Calculated properties

Crystal, Space group, Case, Method, Remark, Result, experiment
B1 Cu1 Se2, Pna2_1, "V(Se), Wyckoff site 4a, x = 0.11, y = 0.14, z = 0.61", DD-RSH-CAM, further charges may be stable, charge-state transition level (2−/−) referenced to the VBM 1.43 eV; charge-state transition level (2−/−) under the CBM 1.44 eV, -
trigonal Li2ZrF6, -, -, HSEsol, -, maximum phonon frequency at Γ with the non-analytical term correction 643 cm-1, -
Cu1 Fe3, Cmmm, -, r2SCAN + SOC, -, orbital moment μ_L of Cu for spins parallel to the c axis 0.010 μB, -
VNi2Al5, I4/mmm, -, r2SCAN, -, C11 258 GPa; C12 66.1 GPa; C13 111 GPa; C33 218 GPa; C44 114 GPa; C66 92.9 GPa, -
Hf1 Ni1 Rh2, P4/mmm, -, PBEsol, -, wavenumber of the lowest-lying optical phonon at the Brillouin zone centre (negative if imaginary) 136.7 cm-1, -
Pu3B2N4, Immm, -, r2SCAN, -, mean atomic volume 12 Å³/atom, -
Bi4 F1 O11 Rb4, I4/mmm, -, r2SCAN+rVV10, -, mass density 7.45 g/cm^3; energy above the convex hull of competing phases 41 meV atom⁻¹; atomisation energy per atom 3.70 eV per atom; DOS(E_F) 0.05 per eV per atom, -
Mn23 Th6, Fm-3m, -, r2SCAN, -, mass density 8.30 g/cm^3; energy above the convex hull of competing phases -14 meV atom⁻¹; atomisation energy per atom 3.83 eV per atom; DOS(E_F) 0.55 per eV per atom, -
Ag1 Au1 Zr2, Pmm2, lattice fixed to that of Zr2AuZn, PBEsol, -, electron-phonon coupling constant λ 0.713; mean free path of electrons at 300 K 2.892 nm, -
Al1 Rh1 V6, Pm-3, -, r2SCAN, -, theoretical band-gap energy 0.0 eV, -
Mg1 Rb2 Sb2 Sr1, P-4m2, -, PET-OMAD-S (machine-learned potential), -, elastic constant C44 8.00 GPa; ν_H 0.275; longitudinal sound speed in the polycrystalline material 2.915 km s⁻¹; S-wave velocity of the polycrystalline material 1.623 km s⁻¹; Debye characteristic temperature from elastic data 159.6 K, -
Li1 N3 Si2, Cmc2_1, P(Si), r2SCAN with HSE06 band edges, further charges may be stable, ZPL (h⁺ capture at q = -3) 5.54 eV; Franck–Condon relaxation energy on hole trapping by the -3 charge state 1.46 eV; average phonon energy for hole capture in charge state -3 67 meV; Huang–Rhys factor (lower bound) for hole capture in the -3 charge state 21.7; classical barrier ΔE_b for non-radiative hole capture in the -3 charge state 2.85 eV; luminescence band maximum for radiative capture of a hole by the defect with charge -3 4.08 eV, -
Y6RuTe5, C2/m, -, r2SCAN+rVV10, -, 4d orbital population per Y atom (occupied states) 2.0; occupied Y 4d band center relative to the Fermi level -2.89 eV; 4d orbital population per Ru atom (occupied states) 7.4; occupied Ru 4d band center relative to the Fermi level -2.24 eV; 5s orbital population per Te atom (occupied states) 1.7; occupied Te 5s band center relative to the Fermi level -12.37 eV, -
CaAuGa, Pnma, "(001) surface, ending in Ca over Au", r2SCAN, -, workfunction 2.8 eV, -
Ba2 Br1 N1, R-3m, -, r2SCAN + SOC, "The undoped crystal's own electrons and holes change the coefficient by 10 μV/K or more up to 10¹⁸ per cm³ at 900 K, and the second set's often at heavier doping and lower temperature too. Those values hang on the gap, and on giving electrons and holes the same relaxation time. r2SCAN usually makes a gap too narrow. HSE06 gives these bands a gap of 1.90 eV", Seebeck tensor component S_aa at 900 K without doping -531 uV/K; undoped thermopower at 900 K with ∇T along c -643 uV/K, -
Ge1 Pd3 Si2 Ti3, Imm2, -, SevenNet-0 (machine-learned potential), -, wavenumber of the lowest-lying optical phonon at the Brillouin zone centre (negative if imaginary) 49.53 cm-1, -
Nb1 P1 V1, P-62m, -, PBEsol, -, DOS within ~0.2 eV of E_F 0.517 states/eV per atom; Voigt–Reuss–Hill shear modulus 124.8 GPa; Hill-averaged Young's modulus 317.9 GPa; elastic constant C11 387.1 GPa; elastic constant C12 160.9 GPa; elastic constant C13 164.4 GPa, -
ordered Rb0.75K0.25F, Pm-3m, -, HSE06, -, theoretical direct band gap 7.66 eV; theoretical E_gap with SO coupling 7.65 eV, -
Cu2HgSnTe2S2, C2, -, r2SCAN+rVV10, -, ΔE_f -0.3 eV per atom, -
B4 H20 Mg1 N4 Na2, I4_1/a, -, r2SCAN, has imaginary modes, most negative phonon frequency -77 cm-1; largest phonon frequency in the Brillouin zone 3508 cm-1, -
RbK2PuO5, Immm, -, r2SCAN+U, -, 5f orbital population per Pu atom (occupied states) 4.8; centre of gravity of the occupied Pu 5f states with respect to the top of the valence band -1.76 eV; 2p orbital population per O atom (occupied states) 4.6; centre of gravity of the occupied O 2p states with respect to the top of the valence band -1.88 eV, -
Cr1 Cu1 Se2, R3m, -, r2SCAN, -, Cu root mean square displacement (1D RMSD) at 0 K 0.054 Å; Cr root mean square displacement (1D RMSD) at 0 K 0.043 Å; Se root mean square displacement (1D RMSD) at 0 K 0.040 Å, -
Ba1 Cu1 P2 Pd1, I-4m2, -, r2SCAN, -, NN P–P separation 2.39 Å; Cu–P nearest-neighbor distance 2.51 Å; Pd–P nearest-neighbor distance 2.51 Å; Ba–P nearest-neighbor distance 3.29 Å, -
baddeleyite (ZrO2), -, Cl(O)-Si(Zr), HSE06, -, charge-state transition level (−/+) referenced to the VBM 4.87 eV, -
Cr2 Si6 V1, C222, -, r2SCAN, -, elastic shear modulus 171 GPa; elastic modulus 401 GPa; Poisson's ratio ν 0.17; mass density 5.01 g/cm^3; incompressibility K 202 GPa; A^U 0.02, -
"Ge(110) with a KMgF3(100) overlayer, coincidence cell 3", -, -, r2SCAN+rVV10, -, work of separation 0.252 J/m²; closest atomic contact across the interface 2.96 Å; dipole potential step across the interface 0.0541 eV, -
AlAs, Pa-3, -, MS1, -, ΔE_f -0.4 eV per atom, AlAs (F-43m): formation enthalpy = -27.8 kcal/mol (298 K)
VTiSiC3, P3m1, at 1.5 GPa, PET-OMat-S (machine-learned potential), -, wavenumber of the lowest-lying optical phonon at the Brillouin zone centre (negative if imaginary) 99.21 cm-1, -
Re1 Ti2 Zr6, R-3, (11-23)-oriented surface, r2SCAN, -, γ_surf 1.8 J/m², -
Fe1 O8 V3 Zn2, R-3m, -, r2SCAN+U, -, B/G 2.69; v_l 7.33 km s⁻¹; shear wave velocity 3.65 km s⁻¹; average elastic wave velocity v_m 4.10 km s⁻¹; Debye characteristic temperature 554 K; minimum lattice thermal conductivity 1.7 W/m·K, -
C9H7NO4Zn, C2/c, -, r2SCAN+rVV10, -, "u_rms(N) along a at 298 K 0.095 Å; N rms displacement from equilibrium along b, ⟨u_b²⟩^(1/2), at 298 K 0.079 Å; r.m.s. amplitude of thermal vibration of N along the c-axis at T = 298 K 0.116 Å; u_rms(H) along a at 298 K 0.180 Å; H rms displacement from equilibrium along b, ⟨u_b²⟩^(1/2), at 298 K 0.189 Å; r.m.s. amplitude of thermal vibration of H along the c-axis at T = 298 K 0.223 Å", -
Ca1 Ni2 Zn4, I4/mmm, -, r2SCAN, -, Ni quadrupolar coupling constant C_Q (absolute value) 13.4 MHz; highest nuclear quadrupole resonance frequency of nickel 6.72 MHz; V_zz(Zn) -4.82 ×10²¹ V/m²; Zn-site field-gradient asymmetry parameter 0.80; Zn quadrupolar coupling constant C_Q (absolute value) 14.2 MHz; highest nuclear quadrupole resonance frequency of zinc 3.88 MHz, -